compound	symmetry	system	functional	remark	defect formation energy E^f for a mid-gap Fermi level [eV]
SnF4	I4/mmm	F vacancy, site 4e at 0 0 0.25, in the growth that favours it most	r²SCAN+rVV10 with HSE06 band edges	-	-0.14
AgNb3O8	Ibam, #72	Sr-on-Ag substitution (Sr_Ag), equilibrated with the crystal's decomposition phases	r²SCAN with HSE06 band edges	further charges may be stable	0.28
MgCdZn2Te4	I-42m, #121	Zn-site vacancy (V_Zn), defect formation energy minimized over growth conditions	r²SCAN+rVV10 with HSE06 band edges	further charges may be stable	0.88
CuPdSbS3	P212121	interstitial S, in the growth that favours it most	r²SCAN with HSE06 band edges	further charges may be stable	1.66